Calculated properties

* Mn2FeIn (space group F-43m, #216): r2SCAN+rVV10 (remark: not the ground state) cell volume (16 atoms) 246.1 Å³
* C4O6 (space group P21/c, #14): r2SCAN+D3(BJ) cell volume (Z = 2) 222.0 Å³
* C28H14Br2N4 (space group P-1, #2): rVV10 cell volume (Z = 1) 518.0 Å³
* Zn3WN4 (space group Pmn21, #31): r2SCAN+D4 cell volume 193.4 Å³, number of formula units Z 2
* Al3Ga3Sb4As2 (space group P3m1): PBEsol cell volume 321.6 Å³, number of atoms in the cell 12, volume per atom 26.80 Å³
* AgLiSe (space group F-43m): PBE cell volume 246.0 Å³, number of atoms in the cell 12
* NaCl-type InAs: SOGGA cell volume 177.9 Å³, number of formula units Z 4
* Ba2RuH6 (space group Fm-3m, #225): MS-B86bl cell volume 526.7 Å³, number of atoms in the cell 36
* LuY2Ni3Sb3 (space group P3m1, #156): PBE cell volume (Z = 1) 190.3 Å³
* Zn4SeO3 (space group P-43m, #215): AM05 cell volume 111.7 Å³, number of atoms in the cell 8
* Hf5Fe2Cu (space group P4/mmm, #123): r²SCAN cell volume (Z = 1) 139.3 Å³, volume per atom 17.41 Å³
* SrPd5 (space group P6/mmm): HSE06 cell volume (6 atoms) 112.5 Å³
* CsFe2F7 (space group P4/mmm, #123): r2SCAN+U cell volume (Z = 1) 158.4 Å³, volume per atom 15.84 Å³
* Fe3Al (space group Pm-3n, #223): r²SCAN cell volume 98.32 Å³, number of atoms in the cell 8
* LuPaRh2 (space group P21/m): r²SCAN cell volume (Z = 2) 164.7 Å³
* rhombohedral perovskite KNbO3: LDA cell volume (hexagonal axes, Z = 3) 186.0 Å³
* CsSnF3 (space group Pm-3m): CHGNet 0.3.0 (machine-learned potential) cell volume 108.2 Å³, number of atoms in the cell 5
* Be4SO3 (space group Amm2, #38): r2SCAN+rVV10 cell volume 141.4 Å³, number of formula units Z 2, volume per atom 8.839 Å³
* Fe2Sn3S6 (space group P31m, #157): r²SCAN cell volume (11 atoms) 264.0 Å³
* Ba4PBr5 (space group Immm): r²SCAN cell volume (20 atoms) 800.2 Å³
* TaW5Mo (space group Fmm2, #42): EAM (force field) cell volume 450.8 Å³, number of formula units Z 4, volume per atom 16.10 Å³
* GdCrTeO6 (space group P-31c): r²SCAN cell volume 225.9 Å³, number of formula units Z 2
* YNbB4 (space group P6/mmm, #191): r²SCAN cell volume (Z = 1) 62.52 Å³
* CdHg2S3 (space group I-4m2, #119): HSE06 cell volume (12 atoms) 309.7 Å³
* TiFePt3Ni3 (space group P-4m2): PBE cell volume (8 atoms) 107.0 Å³
* BiWO2 (space group P2/c): r²SCAN cell volume (8 atoms) 128.2 Å³, volume per atom 16.03 Å³
* Ru2BiPb3 (space group C2/m): PBEsol cell volume (24 atoms) 585.2 Å³, volume per atom 24.38 Å³
* Hf2GeSiO8 (space group Pmmm, #47): PBEsol cell volume 128.3 Å³, number of formula units Z 1, volume per atom 10.69 Å³
* Ti3Cr2C2N3 (space group I4mm, #107): PBEsol cell volume (20 atoms) 181.6 Å³
* TiO2-II (space group Pbcn): r2SCAN+rVV10 cell volume (Z = 4) 121.8 Å³, volume per atom 10.15 Å³
* AuCuFe2Bi2 (space group P-4m2, #115): PBE cell volume 113.1 Å³, number of atoms in the cell 6
* Rb2PtTe2 (space group Immm, #71): r2SCANh cell volume 352.0 Å³, number of atoms in the cell 10